Q: What does LDA (VWN) give for Fe3Ni2Au3 in No. 10 (remark: another spin order may be lower)?
A: The magnetic moment is 8.92 μB/formula unit.

Task: estimate the r²SCAN result for Tl3O(BrO4) in No. 4.
Answer: magnetic moment 0.00 μB/formula unit